Computed values

Formula, Symmetry, Functional, Remark, Result
Y10PtIn3, P63/mmc, r²SCAN, -, interstitial electron count per f.u. 0.55
MgHg3SeTe3, Pmm2, SOGGA, without LO-TO splitting, highest-frequency Γ mode without LO–TO splitting 253 1/cm
glassy In0.61Zn0.3Sn0.09O1.4, -, r²SCAN, a learned potential made the glass, static dielectric constant ε0 15.527
Pt2TaSeS4Te, Cm, LDA, doubtful: it includes the strain energy of another functional's geometry, formation energy referenced to the Cm phases of TaPt2Se5Te and TaPt2S5Te -18.43 meV/atom
tetragonal Sr2ZnN2(001)/tetragonal Si3Ge(110) [diamond structure (100)] stack, -, r²SCAN+rVV10, -, shortest interatomic distance across the interface 1.73 Å; interfacial dipole energy -3.72 eV
Cu6LaSr2, P6/mmm, r²SCAN, -, lanthanum 5d occupation number per atom 2.4; La 5d-band center vs. EF (occupied states) -2.32 eV; lanthanum 4f occupation number per atom 0.2; La 4f-band center vs. EF (occupied states) -1.95 eV; copper 3d occupation number per atom 9.8; Cu 3d-band center vs. EF (occupied states) -3.05 eV
Ta3Fe, Pm-3n, r²SCAN, -, Vzz(Ta) 30.5 ×10²¹ V/m²; η of the EFG at Ta 0.02; unsigned quadrupole coupling constant (QCC) of Ta 2335 MHz; highest ν_NQR(Ta) 500 MHz; Vzz(Fe) 0.00 ×10²¹ V/m²
NbOBr3, P-42_1m, r²SCAN+rVV10, -, me* (DOS) 5.8 m₀; effective density of states at the conduction band edge at 300 K 3.5e+20 cm^-3; splitting between the lowest and second-lowest conduction bands 0.00 eV; effective mass of holes 2.4 m₀; valence band DOS mass 6.1 m₀; effective valence band density of states (300 K) 3.7e+20 cm^-3
AlMoB MAB phase, -, r²SCAN, -, lightness (L*) 73; redness (a*) -1; b* coordinate in CIELAB colour space -5; chroma in the CIE L*a*b* colour space 5
alpha-CaB2H8, Fddd, r²SCAN, -, spontaneous polarisation 0.0 μC cm⁻²
Al4PtIr3Y2, P-4m2, r²SCAN, "metallic, and in good metals electrons carry most of the heat", bulk-to-shear modulus ratio 3.39; longitudinal sound velocity vL 4.62 km s⁻¹; transverse sound velocity 2.13 km s⁻¹; average sound velocity 2.40 km s⁻¹; θD 273 K; minimum lattice thermal conductivity 0.72 W/m-K
C5H13N3O3, P-1, HSE06+D3(BJ), doubtful, average electron effective mass 5.71 m₀
Fm-3m KCl(100) on P63mc CdSe(10-10), -, r²SCAN+rVV10, -, work of separation 0.25 J/m²; shortest interatomic distance across the interface 2.68 Å; interfacial dipole energy -1.23 eV
Nb2ScMgN4, P2/m, r²SCAN, -, bulk elastic modulus 250 GPa
Cu2Y2Si3, Cmcm, r²SCAN, -, bulk elastic modulus 113 GPa
AlAuPdMn, F-43m, r²SCAN, -, lightness (L*) 79; redness (a*) 15; b* coordinate in CIELAB colour space 24; chroma in the CIE L*a*b* colour space 28